Simulation summary

r²SCAN predicts that SnTi₃O₈ (Immm, orthorhombic) has a bulk over shear modulus of 2.06, a longitudinal sound speed of 8.67 km/s, a transverse sound speed of 4.70 km/s, a mean sound speed of 5.25 km/s, a Debye temperature of 706 K and a minimum lattice thermal conductivity of 2.1 W/(m K).

r²SCAN predicts that BaIn3 (P63/mmc) has an interband ε2 (3 eV) of 13 and an interband ε2 (5 eV) of 5.2.

r2SCAN+rVV10 gives La₂NTe (Cccm, orthorhombic) a net magnetic moment of 0.00 μB per atom.

r2SCAN+rVV10 predicts that C₆H₁₅SSb (P31c, trigonal) has an electron density of states mass of 1.9 m_e, an effective density of conduction states at 300 K of 6.4e+19 per cm³, a distance to the next conduction band of 0.31 eV, a hole mass of 22 m_e, a hole density of states mass of 20 m_e and an effective density of valence states at 300 K of 2.2e+21 per cm³.

r2SCAN+rVV10 gives Bi3Te2S (P-3m1) a volume of 32.4 Å³ per atom.

HSE06 + SOC predicts that CB electrons in arsenopyrite-type RhSb₂ has a Seebeck coefficient at 600 K (doping 1e+18 per cm³) of 16 μV/K, a Seebeck coefficient at 600 K (doping 1e+19 per cm³) of -101 μV/K, a Seebeck coefficient at 600 K (doping 1e+20 per cm³) of -236 μV/K and a Seebeck coefficient at 600 K (doping 1e+21 per cm³) of -109 μV/K.

r²SCAN gives FePt3O8 (P63mc) a vibrational free energy (50 K) of 73 meV/atom, a vibrational free energy (100 K) of 71 meV/atom, a vibrational free energy (200 K) of 64 meV/atom, a vibrational free energy (298 K) of 50 meV/atom, a vibrational free energy (600 K) of -28 meV/atom and a vibrational free energy (1000 K) of -187 meV/atom.

r²SCAN predicts that the neutral Va_O defect in orthorhombic perovskite CuSeO₃ (site 8d at 0.21 0.07 0.58, O-rich) has a formation energy of 2.05 eV.

r²SCAN gives Ba₂MgB₂O₆ (R3̄m, rhombohedral) a vibrational free energy (50 K) of 85 meV/atom, a vibrational free energy (100 K) of 83 meV/atom, a vibrational free energy (200 K) of 73 meV/atom, a vibrational free energy (298 K) of 57 meV/atom, a vibrational free energy (600 K) of -27 meV/atom and a vibrational free energy (1000 K) of -190 meV/atom.

r2SCAN + SOC predicts that positive charge carriers (holes) in pyrochlore Ti₂Lu₂O₇ has a Seebeck coefficient at 900 K (doping 1e+18 per cm³) of 812 μV/K, a Seebeck coefficient at 900 K (doping 1e+19 per cm³) of 613 μV/K, a Seebeck coefficient at 900 K (doping 1e+20 per cm³) of 415 μV/K and a Seebeck coefficient at 900 K (doping 1e+21 per cm³) of 217 μV/K.

r2SCAN+rVV10 predicts that the Fm3̄m Cu(111)/Fd3̄m Ag₂MoO₄(110) interface (remark: this method failed a lab check: work of separation) has a work of separation of 1.62 J/m².

r2SCAN + SOC gives NiCo₄ (Immm, orthorhombic) an orbital moments (spins along c, Ni) of 0.042 μB and an orbital moments (spins along b, Ni) of 0.042 μB.